DFT results

CsK2CrF6 in P21/c by r²SCAN+U -> E_hull 48 meV atom⁻¹, D_calc 3.45 g cm⁻³
PaPuV2O8 in P1 by r²SCAN+U -> E_hull 39 meV atom⁻¹, D_calc 8.27 g cm⁻³
CsPu2Cl6 (cesium plutonium chloride) in C2/m, No. 12 by r²SCAN+rVV10 -> E_hull 60 meV atom⁻¹, atomisation energy per atom 4.19 eV atom⁻¹, D_calc 4.19 g cm⁻³, heat of formation with spin-orbit effects included -2.363 eV atom⁻¹
indium selenide chloride in P21/c, No. 14 by r²SCAN+rVV10 -> E_hull 0.0 meV atom⁻¹, atomisation energy per atom 3.26 eV atom⁻¹, D_calc 4.79 g cm⁻³; vs measured: InSeCl (CdCl2 type, R-3m): density 4.52 g/cm³ (experimental density, not X-ray)
Ba3Y2MoO9 (barium yttrium molybdenum oxide) in Immm, No. 71 by r2SCAN meta-GGA -> E_hull 22 meV atom⁻¹, atomisation energy per atom 6.21 eV atom⁻¹, D_calc 5.92 g cm⁻³
Tl3CeU2Te6 (thallium cerium uranium telluride) in C2/m, No. 12 by r²SCAN+rVV10 -> E_hull 1 meV atom⁻¹, atomisation energy per atom 4.18 eV atom⁻¹, D_calc 7.64 g cm⁻³, heat of formation with spin-orbit effects included -0.917 eV atom⁻¹
K2Cr2USe6 (potassium chromium uranium selenide) in C2/m, No. 12 by r²SCAN+rVV10 -> E_hull 22 meV atom⁻¹, atomisation energy per atom 4.11 eV atom⁻¹, D_calc 5.05 g cm⁻³, heat of formation with spin-orbit effects included -1.246 eV atom⁻¹
SrSbSe3 in P212121, No. 19 by r²SCAN+rVV10 -> E_hull 0.0 meV atom⁻¹, atomisation energy per atom 3.70 eV atom⁻¹, D_calc 5.40 g cm⁻³, heat of formation with spin-orbit effects included -1.123 eV atom⁻¹
Fr4HgP2 (francium mercury phosphide) in R-3m, No. 166 by r²SCAN+rVV10 -> E_hull 0.0 meV atom⁻¹, D_calc 6.00 g cm⁻³, heat of formation with spin-orbit effects included -0.457 eV atom⁻¹
TiZnSb2O6 in Pm, No. 6 by r2SCAN meta-GGA -> E_hull 81 meV atom⁻¹, atomisation energy per atom 4.79 eV atom⁻¹, D_calc 5.38 g cm⁻³, heat of formation with spin-orbit effects included -1.949 eV atom⁻¹
VBaO3Cl in Pnma, No. 62 by r2SCAN meta-GGA -> E_hull 0.0 meV atom⁻¹, atomisation energy per atom 5.64 eV atom⁻¹, D_calc 4.41 g cm⁻³
NaPaAs2 (sodium protactinium arsenide) in R-3m, No. 166 by r²SCAN+rVV10 -> E_hull 0.0 meV atom⁻¹, atomisation energy per atom 4.48 eV atom⁻¹, D_calc 6.51 g cm⁻³, heat of formation with spin-orbit effects included -0.965 eV atom⁻¹
SnCl4·3H2O in P21/c by r²SCAN+rVV10 -> E_hull 0.0 meV atom⁻¹, atomisation energy per atom 3.40 eV atom⁻¹, D_calc 2.60 g cm⁻³, heat of formation with spin-orbit effects included -1.161 eV atom⁻¹
ZnRbIF2 in Cmcm, No. 63 by r²SCAN+rVV10 -> E_hull 82 meV atom⁻¹, atomisation energy per atom 3.35 eV atom⁻¹, D_calc 4.05 g cm⁻³, heat of formation with spin-orbit effects included -2.194 eV atom⁻¹
Cs2NaLaCl6 in C2/m by r²SCAN+rVV10 -> E_hull 16 meV atom⁻¹, atomisation energy per atom 4.01 eV atom⁻¹, D_calc 3.30 g cm⁻³; vs measured: Cs2NaLaCl6 (elpasolite, Fm-3m): density 3.26 g/cm³ (single crystal, Ce-doped)
intermetallic ScTaPd2Sn2 in Pmn21, No. 31 by r2SCAN meta-GGA -> E_hull 9 meV atom⁻¹, atomisation energy per atom 5.06 eV atom⁻¹, D_calc 9.10 g cm⁻³, heat of formation with spin-orbit effects included -0.612 eV atom⁻¹
Ga2TiO5 in C2/c by r2SCAN meta-GGA -> E_hull 64 meV atom⁻¹, atomisation energy per atom 5.56 eV atom⁻¹, D_calc 5.48 g cm⁻³
Rb2NaTcF6 (rubidium sodium technetium fluoride) in I4/mmm, No. 139 by r2SCAN meta-GGA -> E_hull 49 meV atom⁻¹, atomisation energy per atom 4.18 eV atom⁻¹, D_calc 4.32 g cm⁻³
CeNiBeP2 (cerium nickel beryllium phosphide) in I-4m2, No. 119 by r2SCAN meta-GGA -> E_hull 40 meV atom⁻¹, atomisation energy per atom 4.80 eV atom⁻¹, D_calc 5.85 g cm⁻³
Al2Si2O5(OH)4 in Cc by r²SCAN+rVV10 -> E_hull 9 meV atom⁻¹, atomisation energy per atom 5.53 eV atom⁻¹, D_calc 2.67 g cm⁻³; vs measured: density 2.59 g/cm³ (dickite)
dolerophanite (copper oxysulfate) by r2SCAN meta-GGA -> E_hull 17 meV atom⁻¹, atomisation energy per atom 4.21 eV atom⁻¹, D_calc 4.17 g cm⁻³; vs measured: density 4.17 g/cm³ (dolerophanite)
C14H13N3OS in P-1 by r²SCAN+rVV10 -> E_hull 191 meV atom⁻¹, atomisation energy per atom 5.04 eV atom⁻¹, D_calc 1.45 g cm⁻³
Rb2NiPd3F12 (rubidium nickel palladium fluoride) in C2, No. 5 by r²SCAN+U -> E_hull 43 meV atom⁻¹, D_calc 4.38 g cm⁻³
C9H9Br3 in P-1, No. 2 by r²SCAN+rVV10 -> E_hull 117 meV atom⁻¹, atomisation energy per atom 4.57 eV atom⁻¹, D_calc 2.45 g cm⁻³